Calculations on BeSe (P63/mmc) with MPB, on r²SCAN with the gap of HSE06 yield a min. pitch of two adjacent waveguides operating at 1550 nm of 1107 nm.